DFT results

When InGaZnO4 (R3m) (+1% uniaxial strain along [0001]) is calculated with r2SCAN, the mean transverse strain is -0.307 %.